Computed values

According to r2SCAN+rVV10, the 119Sn Mössbauer spectrum of As12 Ba14 Sn3 [No. 146] has a mean IS (vs. CaSnO$_3$ or SnO$_2$) of 2.07 mm/s. At the r2SCAN+rVV10 level, the 119Sn Mössbauer spectrum of Ag3 Cu1 Ra2 S8 Sn2 [No. 1] shows a mean IS (vs. CaSnO$_3$ or SnO$_2$) of 1.37 mm/s. At the r2SCAN meta-GGA level, the 119Sn Mössbauer spectrum of Ca2 Cu1 Pt4 Sn3 [No. 115] shows a mean IS (vs. CaSnO$_3$ or SnO$_2$) of 1.63 mm/s. According to r2SCAN meta-GGA, the 119Sn Mössbauer spectrum of Rh1 Sn2 Sr3 [No. 62] has a mean IS (vs. CaSnO$_3$ or SnO$_2$) of 1.96 mm/s. According to r2SCAN meta-GGA, the 119Sn Mössbauer spectrum of Ga4 In2 Sn3 [No. 12] has a mean IS (vs. CaSnO$_3$ or SnO$_2$) of 2.60 mm/s. According to r2SCAN meta-GGA, the 119Sn Mössbauer spectrum of Mg4 Sn3 Zn1 [No. 123] has a mean IS (vs. CaSnO$_3$ or SnO$_2$) of 2.46 mm/s. At the r2SCAN meta-GGA level, the 119Sn Mössbauer spectrum of LaPdSn3 [Pmn21] shows a mean IS (vs. CaSnO$_3$ or SnO$_2$) of 2.14 mm/s. According to r2SCAN+rVV10, the 119Sn Mössbauer spectrum of Bi2 Se6 Sn3 [No. 166] has a mean IS (vs. CaSnO$_3$ or SnO$_2$) of 3.71 mm/s. According to r2SCAN+rVV10, the 119Sn Mössbauer spectrum of Bi1 P1 Rb2 Sn2 [No. 156] has a mean IS (vs. CaSnO$_3$ or SnO$_2$) of 2.44 mm/s. According to r2SCAN meta-GGA, the 119Sn Mössbauer spectrum of Sb1 Sn3 V12 [No. 47] has a mean IS (vs. CaSnO$_3$ or SnO$_2$) of 1.43 mm/s. At the r2SCAN meta-GGA level, the 119Sn Mössbauer spectrum of Ir2 La1 Sn2 [No. 11] shows a mean IS (vs. CaSnO$_3$ or SnO$_2$) of 1.59 mm/s. At the r2SCAN+rVV10 level, the 119Sn Mössbauer spectrum of Cs2Sn3I8 [C2/m] shows a mean IS (vs. CaSnO$_3$ or SnO$_2$) of 4.04 mm/s. At the r2SCAN meta-GGA level, the 119Sn Mössbauer spectrum of Yb5Sn3 [I4/mcm] shows a mean IS (vs. CaSnO$_3$ or SnO$_2$) of 1.81 mm/s. At the r2SCAN meta-GGA level, the 119Sn Mössbauer spectrum of Au4 In1 Sn3 Sr2 [No. 115] shows a mean IS (vs. CaSnO$_3$ or SnO$_2$) of 1.92 mm/s.